Simulation summary

Compound  Space group  Method  Result
TiAgAl6  P4/mmm  r²SCAN  unit cell volume 128.1 Å³; number of atoms in the cell 8
Nb2CuAl  I4/mmm, no. 139  r²SCAN  unit cell volume (8 atoms) 125.7 Å³